Crystal	Space group	System	Functional	Remark	Result
monoclinic ordered Cd0.6Hg0.4Te	Cm, No. 8	neutral tellurium vacancy defect (next to 3 Cd and 1 Hg), 30-atom cell	HSE12	-	theoretical largest gap near E_F 1.365 eV; theoretical E_LUMO − E_HOMO 1.365 eV
monoclinic TiCs2F4Cl2	C2/m, No. 12	-	r2SCAN0	-	theoretical largest gap near E_F 5.996 eV; theoretical E_LUMO − E_HOMO 5.996 eV
triclinic Ga2MgSe2Te2	P1, No. 1	neutral tellurium vacancy defect (site 2 of 2), 35-atom cell	DFT-HSE06	-	theoretical largest gap near E_F 2.137 eV; theoretical E_LUMO − E_HOMO 2.137 eV
rhombohedral CdCN2	R-3m, No. 166	germanium-on-nitrogen substitution, 1 in 16	DFT-HSE06	-	theoretical largest gap near E_F 1.399 eV; theoretical E_LUMO − E_HOMO 0.000 eV; net spin magnetization integrated over the cell 1 μ_B; maximum atom-resolved spin moment 0.263 μ_B
orthorhombic Cd6S5Se	C222, No. 21	phosphorus-on-sulfur substitution (site 2 of 3), 1 in 10	PBEsol0	doubtful: the moment doesn't fit the electron count, so bands are partly filled on this k-mesh	theoretical largest gap near E_F 1.099 eV; theoretical E_LUMO − E_HOMO 0.000 eV; net spin magnetization integrated over the cell 0.748 μ_B; maximum atom-resolved spin moment 0.212 μ_B